## Ag2MgGeO4 (I-4)
r²SCAN+rVV10 results
energy of formation: -1.51 eV/atom